Computed values

When Tl2AsF5 (space group Fmm2) is calculated with r²SCAN+rVV10, the conventional cell volume is 589.4 Å³ and the number of formula units Z is 4.
When NaPrPtSn (space group F-43m) is calculated with r2SCAN, the unit cell volume (16 atoms) is 344.8 Å³.